Crystal  Space group  Theory  Volume [Å³/atom]
AgCr6Se8  R-3, #148  r²SCAN  18.3